First-principles data

According to r²SCAN, K2P2O5F2 (C2/c) has an elastic constant (C44) of 9.3 GPa, an elastic constant (C55) of 11.3 GPa, an elastic constant (C66) of 6.9 GPa, an elastic constant (C15) of -11.9 GPa, an elastic constant (C25) of -4.0 GPa and an elastic constant (C35) of -4.8 GPa.
At the r²SCAN level, Sr$_3$Ir$_4$Zn$_2$ (C2/m) shows an elastic constant (C46) of 9.0 GPa.
At the r2SCAN+rVV10 level, C$_{20}$H$_{22}$O$_6$ (C2) shows an elastic constant (C46) of -2.9 GPa.
According to r²SCAN, Ba$_2$Pd$_6$BiAs (R$\bar{3}$m) has an elastic constant (C11) of 119 GPa, an elastic constant (C12) of 59.4 GPa, an elastic constant (C13) of 65.4 GPa, an elastic constant (C33) of 89.8 GPa, an elastic constant (C44) of 16.7 GPa and an elastic constant (C14) of -9.9 GPa.
According to r²SCAN, Pd$_3$Be (Cmcm) has an elastic constant (C44) of 21.7 GPa, an elastic constant (C55) of 69.6 GPa and an elastic constant (C66) of 62.2 GPa.
According to r2SCAN+U, hollandite KCr$_4$O$_8$ has an elastic constant (C16) of -14.1 GPa.
At the r²SCAN level, BaMnS$_3$ (C2/c) shows an elastic constant (C44) of 0.4 GPa, an elastic constant (C55) of 8.7 GPa, an elastic constant (C66) of 28.3 GPa, an elastic constant (C15) of 3.4 GPa, an elastic constant (C25) of 1.3 GPa and an elastic constant (C35) of 8.9 GPa.
At the r²SCAN level, Cu$_6$InGe (P$\bar{6}$m2) shows an elastic constant (C11) of 182 GPa, an elastic constant (C12) of 102 GPa, an elastic constant (C13) of 101 GPa, an elastic constant (C33) of 225 GPa and an elastic constant (C44) of 50.6 GPa.
At the r²SCAN level, Ba$_2$SrGe$_{12}$O$_{27}$ (C2) shows an elastic constant (C11) of 152 GPa, an elastic constant (C12) of 68.9 GPa, an elastic constant (C13) of 65.8 GPa, an elastic constant (C22) of 153 GPa, an elastic constant (C23) of 64.2 GPa and an elastic constant (C33) of 191 GPa.
According to r²SCAN, SrRh$_2$O$_6$ (P$\bar{3}$1m) has an elastic constant (C11) of 202 GPa, an elastic constant (C12) of 110 GPa, an elastic constant (C13) of 67.3 GPa, an elastic constant (C33) of 106 GPa, an elastic constant (C44) of 41.0 GPa and an elastic constant (C15) of 14.1 GPa.
According to r2SCAN+U, NiAuF$_6$ (R$\bar{3}$) has an elastic constant (C15) of -4.1 GPa.
At the r²SCAN level, MgTiNi$_2$Bi$_2$ (I$\bar{4}$2d) shows an elastic constant (C11) of 177 GPa, an elastic constant (C12) of 62.4 GPa, an elastic constant (C13) of 59.8 GPa, an elastic constant (C33) of 180 GPa, an elastic constant (C44) of 55.6 GPa and an elastic constant (C66) of 52.5 GPa.
At the r²SCAN level, Cu$_2$MgSiSe$_3$S (Cm) shows an elastic constant (C46) of -0.5 GPa.
At the r²SCAN level, CaLa2Au8 (C2/m) shows an elastic constant (C11) of 104 GPa, an elastic constant (C12) of 64.9 GPa, an elastic constant (C13) of 96.5 GPa, an elastic constant (C22) of 131 GPa, an elastic constant (C23) of 65.7 GPa and an elastic constant (C33) of 102 GPa.
According to r2SCAN+rVV10, Ni$_2$VTeSe$_2$ (P2$_1$/m) has an elastic constant (C46) of 19.1 GPa.
At the r²SCAN level, PtGaSi (P4/nmm) shows an elastic constant (C11) of 160 GPa, an elastic constant (C12) of 134 GPa, an elastic constant (C13) of 133 GPa, an elastic constant (C33) of 160 GPa, an elastic constant (C44) of 36.2 GPa and an elastic constant (C66) of 16.9 GPa.
According to r²SCAN, Mn$_2$RhPt$_9$ (P4/mmm) has an elastic constant (C11) of 328 GPa, an elastic constant (C12) of 194 GPa, an elastic constant (C13) of 191 GPa, an elastic constant (C33) of 326 GPa, an elastic constant (C44) of 110 GPa and an elastic constant (C66) of 108 GPa.
At the r²SCAN level, Sr$_3$Pd$_2$Si$_4$ (C2/m) shows an elastic constant (C46) of -4.1 GPa.
According to r2SCAN+U, ZnNiCoF$_6$ (P$\bar{3}$1c) has an elastic constant (C11) of 181 GPa, an elastic constant (C12) of 98.5 GPa, an elastic constant (C13) of 91.2 GPa, an elastic constant (C33) of 125 GPa, an elastic constant (C44) of 59.0 GPa and an elastic constant (C15) of -0.9 GPa.
According to r²SCAN, Y$_2$ZnPtO$_6$ (P2$_1$/c) has an elastic constant (C11) of 255 GPa, an elastic constant (C12) of 156 GPa, an elastic constant (C13) of 129 GPa, an elastic constant (C22) of 308 GPa, an elastic constant (C23) of 164 GPa and an elastic constant (C33) of 238 GPa.
At the r²SCAN level, V$_5$Mn$_4$Co (P4/mmm) shows an elastic constant (C11) of 205 GPa, an elastic constant (C12) of 56.4 GPa, an elastic constant (C13) of 47.6 GPa, an elastic constant (C33) of 254 GPa, an elastic constant (C44) of 83.8 GPa and an elastic constant (C66) of 96.7 GPa.
According to r²SCAN, Nb$_2$Te$_4$O$_{13}$ (P$\bar{1}$) has an elastic constant (C11) of 141 GPa, an elastic constant (C12) of 5.5 GPa, an elastic constant (C13) of 13.4 GPa, an elastic constant (C22) of 92.8 GPa, an elastic constant (C23) of 26.1 GPa and an elastic constant (C33) of 85.0 GPa.
At the r²SCAN level, Y2Cu(SO4)2(TeO3)2 (P-1) shows an elastic constant (C11) of 129 GPa, an elastic constant (C12) of 25.8 GPa, an elastic constant (C13) of 41.5 GPa, an elastic constant (C22) of 107 GPa, an elastic constant (C23) of 41.0 GPa and an elastic constant (C33) of 88.5 GPa.
At the r²SCAN level, SrAgAu$_2$Al$_2$ (P$\bar{3}$m1) shows an elastic constant (C11) of 154 GPa, an elastic constant (C12) of 65.4 GPa, an elastic constant (C13) of 39.9 GPa, an elastic constant (C33) of 100 GPa, an elastic constant (C44) of 30.3 GPa and an elastic constant (C14) of 0.9 GPa.